First-principles data

ZrRhGa in P-6m2
functional: vdW-DF-C09
volume of the unit cell: 49.76 Å³
number of formula units Z: 1
volume per atom: 16.59 Å³

V₂TaRbO₈ in P2/c
functional: r2SCAN+rVV10
unit cell volume (Z = 2): 306.2 Å³